Simulation summary

HfZr₂Pd₄As₄ (No. 6); r2SCAN + SOC (remark: The undoped crystal's own electrons and holes change the coefficient by 10 μV/K or more up to 10²⁰ per cm³ at 300 K, up to 10²¹ at 600 K and up to 10²¹ at 900 K, and the second set's often at heavier doping and lower temperature too. Those values, of which some even have their sign reversed, hang on the overlap, and on giving electrons and holes the same relaxation time. r2SCAN can close a real gap. HSE06 gives these bands no gap); 300 K intrinsic carrier concentration: 2.3e+20 cm^-3; 600 K intrinsic carrier concentration: 2.9e+20 cm^-3; 900 K intrinsic carrier concentration: 4.1e+20 cm^-3